At the PBEsol level, SnPb3Se4 (Pm-3m) shows a cell volume V of 222.5 Å³, a number of atoms in the cell of 8 and a volume per atom of 27.81 Å³.
According to r²SCAN+rVV10, Th3N4 (trithorium tetranitride) (R-3m, #166) has a cell volume V (hexagonal axes, Z = 3) of 353.4 Å³.
According to r²SCAN, MgZn7S5Se3 (P3m1, #156) has a cell volume V of 337.7 Å³ and a number of formula units Z of 1.
According to r²SCAN, Ba6Au2As (Pnnm) has a cell volume V (Z = 2) of 898.4 Å³.
According to r²SCAN, SrTa2O6 (strontium metatantalate) (P-31m, #162) has a cell volume V (Z = 1) of 129.8 Å³.
At the r²SCAN level, W4C3 (I4/mmm, #139) shows a cell volume V of 158.0 Å³, a number of formula units Z of 2 and a volume per atom of 11.29 Å³.
According to r²SCAN+rVV10, K3NaW2Tc2O12 (I-4m2) has a cell volume V of 474.0 Å³ and a number of formula units Z of 2.
At the HSE06 level, MgSbSe2Br (C2/m, #12) shows a cell volume V (Z = 4) of 537.6 Å³.
According to r²SCAN, Ag3AuS6 (P1, #1) has a cell volume V of 208.7 Å³ and a number of atoms in the cell of 10.
At the SevenNet-0 (machine-learned potential) level, AgCuAs2S2 (Pmn2_1, #31) shows a cell volume V (Z = 2) of 262.5 Å³.
At the MS-B86bl level, MgCoIrSn (F-43m, #216) shows a cell volume V of 244.8 Å³ and a number of atoms in the cell of 16.
At the r²SCAN level, TiVO4 (P2_1/m, #11) shows a cell volume V (Z = 2) of 188.6 Å³.
At the PBEsol level, Sn2Pb2S3Se (Cm, #8) shows a cell volume V of 404.7 Å³, a number of atoms in the cell of 16 and a volume per atom of 25.30 Å³.
According to r²SCAN, MnFeGe (Pnma, #62) has a cell volume V of 159.8 Å³ and a number of formula units Z of 4.
At the r²SCAN+SOC level, Zr2AgCd (P4/mmm, #123) shows a cell volume V of 82.01 Å³ and a number of formula units Z of 1.
According to HSE06, Sc4IrPt2Zn (R-3m, #166) has a cell volume V (hexagonal axes) of 422.5 Å³ and a number of formula units Z of 3.
According to r²SCAN+D4, Zn3Al (C2/m, #12) has a cell volume V of 117.7 Å³, a number of formula units Z of 2 and a volume per atom of 14.72 Å³.
At the r²SCAN level, K2NpTiO6 (Fm-3m) shows a cell volume V of 530.0 Å³, a number of formula units Z of 4 and a volume per atom of 13.25 Å³.
According to MACE-MPA-0 (machine-learned potential), Sr2Rh (Fm-3m, #225) has a cell volume V (12 atoms) of 403.3 Å³ and a volume per atom of 33.61 Å³.
According to rVV10, D022 VNi3 (I4/mmm) has a cell volume V of 91.20 Å³ and a number of atoms in the cell of 8.
According to SevenNet-l3i5 (machine-learned potential), MnFe2Sn (Fm-3m, #225) (remark: not the ground state) has a cell volume V of 214.3 Å³ and a number of formula units Z of 4.
At the rev-vdW-DF2 level, ScGe2SbS5 (P3m1, #156) shows a cell volume V of 192.5 Å³, a number of atoms in the cell of 9 and a volume per atom of 21.39 Å³.
At the PBE level, Nb2Se3 (P2_1/m, #11) shows a cell volume V (10 atoms) of 205.5 Å³.
According to r²SCAN, Al2Ge (P-4m2, #115) has a cell volume V (9 atoms) of 202.5 Å³ and a volume per atom of 22.50 Å³.
At the r²SCAN level, YSc2GaN4 (Cmmm, #65) shows a cell volume V (Z = 2) of 188.5 Å³ and a volume per atom of 11.78 Å³.
At the PBEsol level, CaLi2Al (P63/mmc) shows a cell volume V (Z = 2) of 176.4 Å³.
According to PBE, paraelectric barium aluminum oxide has a cell volume V of 214.2 Å³, a number of formula units Z of 2 and a volume per atom of 15.30 Å³.
At the MACE-MPA-0 (machine-learned potential) level, Ag2In (R-3m) shows a cell volume V (hexagonal axes, 9 atoms) of 181.5 Å³ and a volume per atom of 20.16 Å³.
According to LDA, TaNbO5 (Amm2, #38) has a cell volume V (14 atoms) of 189.7 Å³.
According to r²SCAN, La2YO2 (I4/mmm, #139) has a cell volume V (Z = 2) of 294.6 Å³.
At the PBE level, RuZnB4 (Pmm2, #25) shows a cell volume V (6 atoms) of 55.31 Å³ and a volume per atom of 9.219 Å³.
At the MACE-MPA-0 (machine-learned potential) level, AlWCo4 (F-43m, #216) shows a cell volume V (Z = 4) of 279.5 Å³.